| Compound | Symmetry | Case | Theory | Remark | Result |
|---|---|---|---|---|---|
| ZrIrSb | F-43m | -3.6% biaxial strain in the (001) plane, other dimensions held | PBEsol | - | energy relative to the unstrained cell 71.06 meV/atom; mean in-plane stress, positive in tension -16.25 GPa |
| famatinite Cu3SbS4 | I-42m | +2.4% biaxial strain in the (100) plane | HSE06 | - | energy relative to the unstrained cell 5.599 meV/atom; mean in-plane stress, positive in tension 1.868 GPa |
| Si3Ge7 | I-4m2 | +1.6% uniaxial strain along [100] | Tersoff (force field) | - | energy relative to the unstrained cell 2.480 meV/atom; uniaxial stress, positive in tension 2.283 GPa |
| Ge | P43212 | +2.25% shear strain between [110] and [001] | r2SCAN | - | energy relative to the unstrained cell 1.866 meV/atom; shear stress 1.268 GPa |
| Fr6Se2IBr | P-6m2 | -1% biaxial strain in the (0001) plane | r2SCAN | - | energy relative to the unstrained cell 0.545 meV/atom; mean in-plane stress, positive in tension -0.152 GPa |
| tetragonal Cu<sub>2</sub>S<sub>4</sub>SiSr | I-42m | +3.6% (001) biaxial strain, out-of-plane dimension fixed | PBEsol | - | energy relative to the unstrained cell 27.14 meV/atom; mean in-plane stress, positive in tension 5.737 GPa |
| HP3-silicon disulfide | - | [110], [001] shear strain component = +2.4% | r²SCAN+D3(BJ)-ATM | - | energy relative to the unstrained cell 1.572 meV/atom; shear stress 0.966 GPa |
| tetragonal CoCuTi | I4mm | under biaxial strain of +1.6% in the (001) plane | EAM (force field) | doubtful: it relaxed to a cell whose proportions differ from the given one's by over 8% | energy relative to the unstrained cell 1.524 meV/atom; mean in-plane stress, positive in tension 1.197 GPa |
| In4GaAsSb4 | Imm2 | -1.2% biaxial strain in the (001) plane | PET-OMat-S (machine-learned potential) | - | energy relative to the unstrained cell 1.742 meV/atom; mean in-plane stress, positive in tension -0.696 GPa |
| LuScTe2BrCl | Pmm2 | +3% biaxial strain in the (001) plane, other dimensions held | LDA | - | energy relative to the unstrained cell 15.51 meV/atom; mean in-plane stress, positive in tension 2.843 GPa |
| 2H-tungsten telluride | P6<sub>3</sub>/mmc | ε_[11-20] = -0.75%, uniaxial | vdW-DF-C09 | - | energy relative to the unstrained cell 0.615 meV/atom; uniaxial stress, positive in tension -1.003 GPa |
| triclinic AlAsIn<sub>3</sub>P<sub>2</sub>Sb | P1 | uniaxial ε_[010] = +2%, ε<sub>⊥</sub> = 0 | PBEsol | - | energy relative to the unstrained cell 2.883 meV/atom; uniaxial stress, positive in tension 1.718 GPa |
| triclinic C<sub>3</sub>H<sub>6</sub>N<sub>8</sub> | P-1 | under biaxial strain of +1% in the (001) plane | PET-OMat-S+D3(BJ) (machine-learned potential) | - | energy relative to the unstrained cell 0.255 meV/atom; mean in-plane stress, positive in tension 0.466 GPa |
| monoclinic As<sub>2</sub>NaO<sub>7</sub>Y | C2 | uniaxial ε_[100] = +2%, ε<sub>⊥</sub> = 0 | PET-OMAD-S (machine-learned potential) | - | energy relative to the unstrained cell 1.864 meV/atom; uniaxial stress, positive in tension 2.068 GPa |
| monoclinic Ba<sub>2</sub>BiO<sub>6</sub>Ta | - | ε_[100] = +1%, uniaxial | PBEsol | - | energy relative to the unstrained cell 0.716 meV/atom; uniaxial stress, positive in tension 1.620 GPa |
| moganite (SiO2) | C2/c | -3% uniaxial strain along [100] | SevenNet-0 (machine-learned potential) | - | energy relative to the unstrained cell 2.600 meV/atom; uniaxial stress, positive in tension -2.135 GPa |